According to rMS-RPBEl, TiMn$_{2}$Se$_{6}$ in P$\bar{3}$m1, trigonal has a total magnetic moment of 6.01 μB/formula unit.